We ran GFN1-xTB (tight binding) on ordered GaP₀.₂₅As₀.₅Sb₀.₂₅ (I4̄, tetragonal) (uniaxial [110] strain of -1%) and found that its lowest optical-branch frequency at the BZ center (negative for an imaginary mode) is 54.55 cm^-1.